Calculated properties

Formula; Symmetry; Functional; Remark; Result
SrIr2As2; I4/mmm; r2SCAN meta-GGA; -; cell volume (10 atoms) 201.9 Å³
Ga2BaSiSe6; P1, No. 1; r2SCAN+rVV10; -; unit cell volume (Z = 1) 261.8 Å³
CsAsO2; Pc, No. 7; r2SCAN+rVV10; -; cell volume (Z = 2) 175.4 Å³
PdFe; R-3m, No. 166; DFT (PBEsol); -; "volume of the unit cell (hexagonal axes) 79.65 Å³; number of formula units Z 3"
Sn3PbBa2O9; P4/mmm, No. 123; r2SCAN meta-GGA; -; "unit cell volume (15 atoms) 209.4 Å³; volume per atom 13.96 Å³"
BiLaO3; R3c; MACE-MPA-0 (machine-learned potential); -; "volume of the unit cell (hexagonal axes) 533.7 Å³; number of formula units Z 6"
Ge3Sn3N8; P-6; MACE-MPA-0 (machine-learned potential); -; "cell volume V 205.8 Å³; number of formula units Z 1; volume per atom 14.70 Å³"
Al2O; Fm-3m, No. 225; r2SCAN meta-GGA; -; "unit cell volume 182.5 Å³; number of formula units Z 4"
Fe2CaC2; Fddd, No. 70; r2SCAN meta-GGA; -; "unit cell volume (40 atoms) 439.2 Å³; volume per atom 10.98 Å³"
WNi2Rh; Pnma; r2SCAN meta-GGA; -; unit cell volume (16 atoms) 199.5 Å³
V24Bi7SbO72; C2, No. 5; r2SCAN meta-GGA; -; "unit-cell volume (Z = 2) 3191 Å³; volume per atom 15.34 Å³"
TaVO5; I4mm; rev-vdW-DF2; -; "unit cell volume (Z = 2) 238.1 Å³; volume per atom 17.01 Å³"
YCI; C2/m, No. 12; r2SCAN+rVV10; -; "unit cell volume (Z = 4) 294.6 Å³; volume per atom 24.55 Å³"
Be2Cd2MgTe5; I-4m2, No. 119; PET-MAD-S 1.6 (machine-learned potential); -; "unit cell volume (20 atoms) 588.8 Å³; volume per atom 29.44 Å³"
ZnBaPF; P4/nmm, No. 129; DFT (PBE); -; "unit cell volume 165.6 Å³; number of formula units Z 2; volume per atom 20.70 Å³"
CdCa2P2; Cmc21, No. 36; r2SCAN meta-GGA; -; volume of the conventional unit cell (Z = 4) 474.0 Å³
Mn2VO7P; Cm, No. 8; r2SCAN+U; -; "unit cell volume 265.1 Å³; number of atoms in the cell 22"
TiPbBa2O6; Pmm2, No. 25; PET-OMAD-S (machine-learned potential); -; unit cell volume (Z = 1) 143.8 Å³
Sn7Ni2La3; Cmmm, No. 65; r2SCAN meta-GGA; -; "unit-cell volume 595.1 Å³; number of formula units Z 2; volume per atom 24.80 Å³"
CaZrSb2; Cm; r2SCAN meta-GGA; -; "unit cell volume 230.0 Å³; number of formula units Z 2"
CdAg; Pm-3m; PET-OMat-S (machine-learned potential); -; volume of the conventional unit cell (Z = 1) 39.04 Å³
Fe; I4/mmm; MACE-MPA-0 (machine-learned potential); doubtful; unit-cell volume (2 atoms) 20.59 Å³
Mn4TaTi3; C2/m, No. 12; r2SCAN+rVV10; -; "volume of the conventional unit cell (32 atoms) 421.9 Å³; volume per atom 13.19 Å³"
Cu5Y18LiSi6S42; R3, No. 146; r2SCANh; -; "cell volume (hexagonal axes) 4337 Å³; number of formula units Z 3"